Calculated properties

Within DFT (PBEsol), B20 nickel monosilicide in P2_13 is found to have a cell volume V (8 atoms) of 89.49 Å³ and a volume per atom of 11.19 Å³. Within r2SCAN meta-GGA, Li2Cd3 in P4/mbm is found to have a volume of the conventional unit cell of 192.5 Å³ and a number of atoms in the cell of 10. Within r2SCAN meta-GGA, GdRh4B4 in P4_2/nmc is found to have a unit-cell volume of 210.4 Å³, a number of atoms in the cell of 18 and a volume per atom of 11.69 Å³. AlZrZn2 in P4/mmm was studied in PET-MAD-S 1.6 (machine-learned potential) (remark: doubtful: it relaxed to a cell whose proportions differ from the given one's by over 8%), where its volume of the unit cell (4 atoms) equals 66.27 Å³. Within GFN1-xTB (tight binding), TaSi4C5 in Imm2 is found to have a unit cell volume of 235.7 Å³ and a number of atoms in the cell of 20. Within r2SCAN meta-GGA, Cu3ZrO4 in P1 is found to have a cell volume V (80 atoms) of 924.0 Å³. cubic perovskite lead metastannate was studied in DFT (PBE), where its unit cell volume (Z = 1) equals 70.12 Å³. Within r2SCAN meta-GGA, Mo3Ga2 in P4/mbm is found to have a unit cell volume of 151.4 Å³ and a number of formula units Z of 2. AgCuB2S4 in R3 was studied in HSEsol, where its unit cell volume (hexagonal axes, Z = 9) equals 1317 Å³. Within DFT-LDA, BiTaC2 in R3m is found to have a unit cell volume (hexagonal axes, Z = 3) of 219.2 Å³. Within r2SCAN meta-GGA, Na4CoO4 in P-1 is found to have a cell volume of 242.5 Å³, a number of atoms in the cell of 18 and a volume per atom of 13.47 Å³. Cu3Al in I4/mmm was studied in r2SCAN-L, where its conventional cell volume equals 97.76 Å³ and its number of atoms in the cell equals 8. Within r2SCAN+U, Rb2NaPuBr6 in P21/c is found to have a volume of the conventional unit cell (20 atoms) of 718.6 Å³. nickel orthotellurate in R3 was studied in rev-vdW-DF2, where its cell volume (hexagonal axes, Z = 3) equals 313.8 Å³. Rb3LuBr6 in R-3 was studied in DFT (PBEsol), where its unit-cell volume (hexagonal axes) equals 1176 Å³ and its number of atoms in the cell equals 30. Sr2CuO3 in Immm was studied in MACE-MPA-0 (machine-learned potential), where its conventional cell volume equals 179.3 Å³, its number of atoms in the cell equals 12 and its volume per atom equals 14.94 Å³.